formula	space group	theory	result
Na5Nd4Si4O16F	I-4	r2SCAN meta-GGA	Froehlich coupling parameter of the electron polaron 3.07; electron polaron stabilization energy 167 meV; electron polaron mass 1.0 mₑ; Fröhlich polaron coupling constant for holes 14.0; average ħω_LO 52 meV
Pb3Cd3(BO3)4	P63/m	r2SCAN meta-GGA	Froehlich coupling parameter of the electron polaron 4.83; electron polaron stabilization energy 198 meV; electron polaron mass 4.9 mₑ; average ħω_LO 38 meV
Be2(BO3)F	R-3c	r2SCAN meta-GGA	Froehlich coupling parameter of the electron polaron 1.77; electron polaron stabilization energy 222 meV; electron polaron mass 0.86 mₑ; Fröhlich polaron coupling constant for holes 3.47; hole polaron binding energy 443 meV; hole-polaron mass m_pol 5.2 mₑ
Zn3GaB6PO12	R3m	r2SCAN meta-GGA	Froehlich coupling parameter of the electron polaron 1.64; electron polaron stabilization energy 142 meV; electron polaron mass 0.80 mₑ; Fröhlich polaron coupling constant for holes 4.33; hole polaron binding energy 392 meV
AlSbO3	R-3	r2SCAN+rVV10 and r2SCAN	Froehlich coupling parameter of the electron polaron 1.92; electron polaron stabilization energy 164 meV; electron polaron mass 1.7 mₑ; Fröhlich polaron coupling constant for holes 1.40; hole polaron binding energy 121 meV; hole-polaron mass m_pol 0.86 mₑ
LaSF	P63/mmc	r2SCAN meta-GGA	Froehlich coupling parameter of the electron polaron 1.87; electron polaron stabilization energy 76 meV; electron polaron mass 0.72 mₑ; Fröhlich polaron coupling constant for holes 2.09; hole polaron binding energy 86 meV; hole-polaron mass m_pol 0.93 mₑ
Ho3CuSnS7	P63	r2SCAN meta-GGA	Froehlich coupling parameter of the electron polaron 1.36; electron polaron stabilization energy 44 meV; electron polaron mass 0.87 mₑ; Fröhlich polaron coupling constant for holes 1.60; hole polaron binding energy 52 meV; hole-polaron mass m_pol 1.3 mₑ
Ba2Ho(BO3)2Cl	P21/m	r2SCAN meta-GGA	Froehlich coupling parameter of the electron polaron 4.28; electron polaron stabilization energy 196 meV; electron polaron mass 3.0 mₑ; Fröhlich polaron coupling constant for holes 7.96; average ħω_LO 43 meV